AlGa₄As₂Sb₃ in Cm, neutral Ga monovacancy (next to 1 As and 3 Sb), 30-atom cell
functional: DFT (r2SCAN)
mean outward relaxation of the nearest neighbours around the defect: -0.282 angstrom
maximum atomic displacement in the host lattice: 0.329 angstrom